[r2SCAN+U] VP2O7 (C2/c): rms displacement along one axis at 298 K (V) = 0.080 Å, rms displacement along one axis at 298 K (P) = 0.079 Å, rms displacement along one axis at 298 K (O) = 0.102 Å
[r2SCAN with HSE06 band edges] orthorhombic-I ZrO2, Zr vacancy (VZr) (remark: further charges may be stable): emission width at 300 K (electron capture at charge -1) = 0.81 eV